First-principles data

Compound; Space group; Theory; Remark; Result
Ba2GdSbO6; R-3; DFT-r2SCAN; -; magnetic moment 7.0 μB/formula unit
Ni2InF8; C2/m; DFT-r2SCAN; not the ground state; total spin moment 5.00 μB per formula unit
W2P; P4/nmm; vdW-DF-cx; -; magnetic moment 0.00 μB/formula unit
HgHfF6; R-3; DFT-r2SCAN; -; magnetic moment 0.00 μB per formula unit
ZnMn3Te4; R3m; DFT-r2SCAN; not the ground state; total magnetic moment 15.00 μB/formula unit
Pd2HfS6; R-3m; r²SCAN+rVV10; -; total magnetic moment 0.00 μB/formula unit
RhCo; P-6m2; DFT (LDA); -; magnetic moment 2.09 μB/formula unit
barium hexagallate (BaGa12O19); -; DFT-r2SCAN; -; magnetic moment per formula unit 0.00 μB
B2AsP; P-4m2; DFT-HSE06; -; net moment per formula unit 0.00 μB
CaGe2; P-3m1; DFT-r2SCAN; -; magnetic moment 0.00 μB/formula unit
Na2PdAg3; R-3m; DFT-PBE; -; total magnetic moment 0.00 μB/formula unit
EuZn2GaSi; I4mm; TM; another spin order may be lower; magnetic moment per formula unit 6.83 μB
CuZnP2O7; C2/c; DFT-r2SCAN; another spin order may be lower; total magnetic moment 1.00 μB per formula unit
Sc15Ru8OsPt7Si; Cm; DFT-PBEsol; -; net magnetic moment 0.00 μB/formula unit
FePaTcO6; P-31c; r²SCAN+U; -; net moment 2.00 μB/formula unit
Er2Ni2Pb; Cmmm; DFT-r2SCAN; 4f moments left out; total magnetic moment per formula unit 0.00 μB
Co2Si; Fm-3m; DFT (LDA); -; magnetic moment 0.36 μB/formula unit
FeIrGa; P-62m; DFT-r2SCAN; -; total magnetic moment per formula unit 3.44 μB
AlB2-type CrB2; P6/mmm; LAK; other calculations of this phase find no net moment; total spin moment per formula unit 2.15 μB
hexagonal GdSi2; -; DFT-r2SCAN; -; magnetic moment per formula unit 0.00 μB
Pd7Ni5; C2/m; DFT-PBEsol; -; total spin moment 6.00 μB/formula unit
Ni4Cu5; I4/mmm; DFT-r2SCAN; -; total spin moment 1.69 μB/formula unit
Ta3Cr; Pm-3n; DFT-r2SCAN; other calculations of this phase find no net moment; total magnetic moment per formula unit 1.99 Bohr magnetons
Tb2Ni3Ir; R-3m; DFT-r2SCAN; 4f moments left out; net magnetic moment 0.00 μB per formula unit